Calculated properties

| Formula | Space group | Theory | Remark | Result |
|---|---|---|---|---|
| rhombohedral Sc₂TeSe | R-3m | r²SCAN-L | - | volume of the unit cell (hexagonal axes) 273.7 Å³; number of formula units Z 3 |
| FeBr4 | Cmmm | r²SCAN+rVV10 | doubtful: it relaxed to a cell whose proportions differ from the given one's by over 8% | volume of the unit cell (10 atoms) 268.2 Å³ |